Calculated properties

Calculations on ordered CuLuSe1.75S0.25 (space group No. 44) with AK13 yield a hole conductivity effective mass (directional harmonic mean) of 1.457 m₀. Calculations on CsRbLu2O4 (space group P-6m2) with PBEsol yield a hole conductivity effective mass (directional harmonic mean) of 1.427 m₀, a Hill shear modulus of 51.03 GPa, a modulus of elasticity (Hill average) of 129.3 GPa, a c11 of 203.4 GPa and a c12 of 57.16 GPa. With rSCAN, we obtain for rhombohedral Lu6MoO12 (remark: doubtful) a hole conductivity effective mass (directional harmonic mean) of 2.103 m₀. Calculations on LaLuO3 (space group P63/mmc) with r²SCAN (remark: doubtful) yield a hole conductivity effective mass (directional harmonic mean) of 2.758 m₀. Calculations on Mg1 O4 Te1 (space group No. 82) with TASK (remark: doubtful) yield a hole conductivity effective mass (directional harmonic mean) of 7.565 m₀. With rVV10, we obtain for C6H18Si2Te (space group No. 15) a hole conductivity effective mass (directional harmonic mean) of 2.946 m₀. Calculations on Be1 Se1 (space group No. 164) with LDA yield a hole conductivity effective mass (directional harmonic mean) of 0.453 m₀. With vdW-DF-C09, we obtain for CH4N2S (space group P21/c) a hole conductivity effective mass (directional harmonic mean) of 2.931 m₀. With r²SCAN+rVV10, we obtain for ordered SiS0.5TeSe0.5 (space group No. 8) a hole conductivity effective mass (directional harmonic mean) of 1.144 m₀ and an enthalpy of mixing ΔH_mix from the Cm end members Si2SSe3 and Si2STe3 of 6.560 meV per atom. With rVV10, we obtain for Bi1 In4 S4 Sb3 (space group No. 1) a hole conductivity effective mass (directional harmonic mean) of 0.408 m₀, a Hill shear modulus of 9.43 GPa, a modulus of elasticity (Hill average) of 24.36 GPa, a highest Γ-point phonon frequency of the simulation cell of 258.6 cm^-1, an enthalpy of mixing ΔH_mix from the C2/m end members InSbS and InBiS of -0.012 meV per atom and a Poisson's ratio (Hill) of 0.291. Calculations on Hf1 N2 O1 Zr1 (space group No. 107) with LDA (remark: doubtful) yield a hole conductivity effective mass (directional harmonic mean) of 0.582 m₀. With LDA, we obtain for Cd1 Te3 Zn2 (space group No. 20) a hole conductivity effective mass (directional harmonic mean) of 0.187 m₀. With MVS, we obtain for ordered InAsTe0.5S0.5Se2 (space group No. 156) (1/1 SL) a hole conductivity effective mass (directional harmonic mean) of 0.738 m₀. Calculations on ordered Cd0.375Hg0.125Zn0.5Se (space group No. 160) (under an applied pressure of 4.5 GPa) with r²SCAN yield a hole conductivity effective mass (directional harmonic mean) of 0.333 m₀. Calculations on C2H9N11O8 (space group C2/c) (at 1.5 GPa) with LDA yield a hole conductivity effective mass (directional harmonic mean) of 4.587 m₀. With PBEsol, we obtain for Cl6 In1 K3 (space group No. 148) (remark: doubtful) a hole conductivity effective mass (directional harmonic mean) of 5.094 m₀. With r²SCAN, we obtain for Ag1 Al1 S4 Sn1 (space group No. 5) a hole conductivity effective mass (directional harmonic mean) of 1.373 m₀. With r²SCAN, we obtain for tetragonal YNbO4 (space group I41/a) (-2% biaxial strain in the (001) plane) (remark: doubtful) a hole conductivity effective mass (directional harmonic mean) of 1.986 m₀. Calculations on cyclohexasulfur (S) with HSE06+D3 (remark: doubtful) yield a hole conductivity effective mass (directional harmonic mean) of 2.575 m₀. Calculations on In3GaAl2N6 (space group C2) with r²SCAN yield a hole conductivity effective mass (directional harmonic mean) of 0.403 m₀. With TASK, we obtain for Bi1 O6 Pb2 Sc1 (space group No. 148) (remark: doubtful) a hole conductivity effective mass (directional harmonic mean) of 1.703 m₀. With HSE06+D3, we obtain for C7H6FN3O4S2 (space group No. 1) (remark: doubtful) a hole conductivity effective mass (directional harmonic mean) of 5.894 m₀. With PBEsol, we obtain for C1 O8 Ti3 (space group No. 1) a hole conductivity effective mass (directional harmonic mean) of 3.284 m₀. With GLLB-SC, we obtain for ordered Mg0.25Hg0.75S (space group No. 156) a hole conductivity effective mass (directional harmonic mean) of 0.235 m₀. With r²SCAN+D3(BJ), we obtain for C2H8MgN2O4Se2 (space group No. 14) (under an applied pressure of 8 GPa) (remark: doubtful) a hole conductivity effective mass (directional harmonic mean) of 5.638 m₀. With PBEsol, we obtain for Ag1 K3 Na2 Te3 (space group No. 38) a hole conductivity effective mass (directional harmonic mean) of 0.420 m₀. With r²SCAN, we obtain for C2 N2 Se2 Zn1 (space group No. 14) a hole conductivity effective mass (directional harmonic mean) of 1.607 m₀. With HLE17, we obtain for Cd5 Hg1 S1 Se5 (space group No. 156) a hole conductivity effective mass (directional harmonic mean) of 0.352 m₀. Calculations on SnHgZn2S4 (space group I-42m) (-3% biaxial strain in the (001) plane) with WC yield a hole conductivity effective mass (directional harmonic mean) of 1.202 m₀. Calculations on AuIrS2 (space group R-3m) with r²SCAN-L yield a hole conductivity effective mass (directional harmonic mean) of 0.640 m₀. Calculations on Mo1 S4 Sr1 (space group No. 141) ((001) plane strained biaxially by +4.5%) with PBEsol yield a hole conductivity effective mass (directional harmonic mean) of 1.820 m₀, an E_strain of 14.43 meV per atom and an average of the two in-plane principal stresses (tension taken as positive) of 1.674 GPa. Calculations on ordered BeMgSe0.5Te1.5 (space group No. 115) with r²SCAN (remark: doubtful) yield a hole conductivity effective mass (directional harmonic mean) of 0.442 m₀.